Calculated properties

| Compound | Space group | System | Functional | Result |
|---|---|---|---|---|
| orthorhombic Au1 Ca1 Sr2 (010) surface | Pnma, orthorhombic | 5.2 Å film | HSE06 | theoretical band gap 0.00 eV |
| ZrGe–4H-SiC (0001) interface | - | - | r2SCAN | interface energy 2.03 J/m² |
| β-Si3N4 | P6_3/m, hexagonal | Si(N) center | PBE0 | transition level above valence band (+2/+1) 0.59 eV; transition level above valence band (+1/-1) 3.62 eV |
| monoclinic Cu5 S7 Sn2 (20-1) surface | C2, monoclinic | terminated by half a layer of Cu, with S beneath | r2SCAN | surface energy 0.49 J/m2 |